First-principles data

SrCo2P4 in I4/mmm by r²SCAN => nearest-neighbour Co–P distance 2.16 Å, nearest-neighbour Sr–P distance 3.11 Å
Pd3CuS in P2_1 by r²SCAN => nearest-neighbour Cu–S distance 2.26 Å, nearest-neighbour Pd–S distance 2.33 Å
V4ZnC2Sb in P-6m2 by r²SCAN => nearest-neighbour V–C distance 2.03 Å, nearest-neighbour V–Zn distance 2.75 Å, nearest-neighbour V–Sb distance 2.80 Å
CeTiF7 in P2_1 by r²SCAN+U => nearest-neighbour Ti–F distance 1.86 Å, nearest-neighbour Ce–F distance 2.28 Å
CuMgF5 in Immm by r²SCAN => nearest-neighbour Cu–F distance 1.82 Å, nearest-neighbour Mg–F distance 1.89 Å
Ba6Sr2Cu7CoO24 in Pmm2 by r²SCAN => nearest-neighbour Co–O distance 1.73 Å, nearest-neighbour Cu–O distance 1.81 Å, nearest-neighbour Sr–O distance 2.59 Å, nearest-neighbour Ba–O distance 2.73 Å
Sc2TiGaN in P4/mmm by r²SCAN => nearest-neighbour Ti–N distance 2.05 Å, nearest-neighbour Sc–N distance 2.19 Å, nearest-neighbour Sc–Ga distance 3.00 Å
Y3Ir2Ga9 in Immm by r²SCAN => closest Ga–Ga contact distance 2.54 Å, nearest-neighbour Ir–Ga distance 2.59 Å, nearest-neighbour Y–Ir distance 3.01 Å, nearest-neighbour Y–Ga distance 3.04 Å
La3AgGa3Ge2 in P-62m by r²SCAN => nearest-neighbour Ag–Ga distance 2.81 Å, nearest-neighbour Ga–Ge distance 2.90 Å, nearest-neighbour La–Ag distance 3.04 Å
AgTiO(AsO4) in C2/c by r²SCAN => nearest-neighbour As–O distance 1.69 Å, nearest-neighbour Ti–O distance 1.87 Å, nearest-neighbour Ag–O distance 2.38 Å
Ni2PtSe6 in C2/m by r²SCAN+rVV10 => nearest-neighbour Ni–Se distance 2.38 Å, nearest-neighbour Pt–Se distance 2.49 Å
A15 V3As by r²SCAN => closest V–V contact distance 2.35 Å, nearest-neighbour V–As distance 2.63 Å
Pd5AuP in P4/mmm by r²SCAN => nearest-neighbour Pd–P distance 2.40 Å, nearest-neighbour Pd–Au distance 2.78 Å
Sr3CdF8 in I4/mmm by r²SCAN => nearest-neighbour Cd–F distance 2.39 Å, nearest-neighbour Sr–F distance 2.49 Å
Ba2SrWO6 in R-3 by r²SCAN => nearest-neighbour W–O distance 1.93 Å, nearest-neighbour Sr–O distance 2.43 Å, nearest-neighbour Ba–O distance 2.70 Å
C12H16F6O6 in P21212 by r²SCAN+rVV10 => nearest-neighbour H–O distance 0.98 Å, nearest-neighbour C–H distance 1.09 Å, nearest-neighbour C–O distance 1.21 Å, nearest-neighbour C–F distance 1.34 Å
Y2Fe2C3 in C2/m by r²SCAN => nearest-neighbour Fe–C distance 1.84 Å, nearest-neighbour Y–C distance 2.46 Å
La2Cu2Ga3 in C2/m by r²SCAN => nearest-neighbour Cu–Ga distance 2.54 Å, closest Ga–Ga contact distance 2.56 Å, nearest-neighbour La–Cu distance 3.09 Å
Zr2N2S in P-3m1 by r²SCAN => nearest-neighbour Zr–N distance 2.14 Å, nearest-neighbour Zr–S distance 2.83 Å
RbHg(HF2)F4 in P-1 by r²SCAN => nearest-neighbour H–F distance 1.14 Å, nearest-neighbour Hg–F distance 1.92 Å, nearest-neighbour Rb–F distance 2.92 Å
Sc2SbO in Pmmn by r²SCAN => nearest-neighbour Sc–O distance 2.16 Å, nearest-neighbour Sc–Sb distance 2.95 Å
HfZr2Ru5Si2 in P4/mbm by r²SCAN => nearest-neighbour Ru–Si distance 2.34 Å, nearest-neighbour Hf–Ru distance 2.74 Å, nearest-neighbour Zr–Si distance 2.79 Å
ordered Mg0.5Zn0.5Se in Pna2_1 by r²SCAN+rVV10 => nearest-neighbour Zn–Se distance 2.45 Å, nearest-neighbour Mg–Se distance 2.56 Å
Cs2GeI4 in I4/mmm by r²SCAN+rVV10 => nearest-neighbour Ge–I distance 2.91 Å, nearest-neighbour Cs–I distance 3.79 Å
ZnMnAl4Se8 in P-4 by r²SCAN+rVV10 => nearest-neighbour Al–Se distance 2.40 Å, nearest-neighbour Zn–Se distance 2.47 Å, nearest-neighbour Mn–Se distance 2.52 Å
zavaritskite (BiOF) in P4/nmm by r²SCAN => nearest-neighbour Bi–O distance 2.27 Å, nearest-neighbour Bi–F distance 2.77 Å
Y3CoAl in C2/m by r²SCAN => closest Co–Co contact distance 2.29 Å, closest Al–Al contact distance 2.61 Å, nearest-neighbour Y–Co distance 2.77 Å
C16H14N2O in P2_1/m by r²SCAN+rVV10 => nearest-neighbour C–H distance 1.08 Å, nearest-neighbour C–O distance 1.22 Å, nearest-neighbour C–N distance 1.28 Å, closest C–C contact distance 1.38 Å
Y6SnSi2Te3 in C2/m by r²SCAN+rVV10 => nearest-neighbour Y–Si distance 2.88 Å, nearest-neighbour Y–Sn distance 3.01 Å, nearest-neighbour Y–Te distance 3.09 Å
Rb3Au3Bi2 in R-3m by r²SCAN+rVV10 => nearest-neighbour Au–Bi distance 2.76 Å, closest Rb–Rb contact distance 3.46 Å, nearest-neighbour Rb–Bi distance 3.62 Å
C40 niobium digermanide by r²SCAN => closest Ge–Ge contact distance 2.66 Å, nearest-neighbour Nb–Ge distance 2.68 Å
Ba2InIrO6 in C2/m by r²SCAN => nearest-neighbour Ir–O distance 1.96 Å, nearest-neighbour In–O distance 2.10 Å, nearest-neighbour Ba–O distance 2.66 Å